chalcopyrite AlCuS₂ was studied in r²SCAN, where its unit cell volume equals 293.8 Å³ and its number of atoms in the cell equals 16. Within HSE06+D3, BeSiAsI in P-3m1 is found to have a cell volume V (8 atoms) of 183.4 Å³.